trigonal Ba$_6$N$_3$HBr$_2$ (space group No. 164) was studied in r2SCAN+rVV10, where its gap slope with pressure equals -56.4 meV/GPa, its calculated gap slope with log volume equals 2.32 eV, its calculated least direct gap slope with log volume equals 2.26 eV and its hydrostatic bulk modulus equals 41.2 GPa. CoPdCl4 (space group C2/c) was studied in r2SCAN+U+rVV10, where its hole mass (at 8° from the normal to the ab plane) equals 4.2 m_e, its hole mass (at 8° from a) equals 19 m_e and its hole mass (along b) equals 48 m_e. monoclinic Cs$_2$HgI$_4$ (space group No. 11) was studied in r2SCAN+rVV10, where its spontaneous polarisation equals 0.0 μC/cm². Within r2SCAN, tetragonal Sr$_2$Au$_4$Zn$_3$Ge (space group No. 115) is found to have a colour CIELAB (L*) of 88, a colour CIELAB (a*) of 0.00, a colour CIELAB (b*) of 1 and a colour CIELAB (C*) of 1. I-42m Zr3GeO8(001) on P21 HfZrO4(001) [ferroelectric hafnia (100)] was studied in r2SCAN+rVV10, where its work of separation equals 3.41 J/m², its shortest distance across equals 2.14 Å and its interface dipole equals -0.14 eV. Within r2SCAN, Ge migration by the vacancy mechanism in C (space group Fd-3m) (diamond-cubic, on C's site, paired with a vacancy of C, charge -2) is found to have a migration barrier (in all three dimensions) of 8.23 eV and a top of the highest hop in which the guest moves of 8.23 eV. orthorhombic Ba$_2$MgTe$_3$ (space group No. 62) was studied in HSE06, where its calculated band gap equals 2.24 eV. Within r2SCAN + spin-orbit coupling, MgB2C2 (space group Cmce) (remark: The undoped crystal's own electrons and holes change the coefficient by 10 μV/K or more up to 10¹⁸ per cm³ at 900 K, and the second set's often at heavier doping and lower temperature too. Those values hang on the gap, and on giving electrons and holes the same relaxation time. r2SCAN usually makes a gap too narrow. HSE06 gives these bands a gap of 1.85 eV) is found to have a undoped conductivity over relaxation time (600 K) of 5e-05 ×10¹⁸ per Ω m s and a undoped conductivity over relaxation time (900 K) of 0.0069 ×10¹⁸ per Ω m s. hexagonal Y$_3$CuSiSe$_7$ (space group No. 173) was studied in r2SCAN, where its energy above hull equals 0.0 meV/atom, its cohesive energy equals 4.75 eV/atom and its density equals 5.45 g/cm³. In the lab, it shows a density of 5.565 g/cm³ (hexagonal, calculated from X-ray cell). Within r2SCAN, orthorhombic Nb$_2$VRu$_3$ (space group No. 51) is found to have a formation energy of -0.28 eV per atom. Within r2SCAN, Sm2Re3Si5 (space group P4/mnc) is found to have a volume of 16.9 Å³ per atom. dihafnium silicide on a 4H-SiC(000-1) substrate was studied in r2SCAN with HSE06 band edges (remark: this method failed its lab check), where its electron barrier equals 1.05 eV and its hole barrier equals 2.09 eV.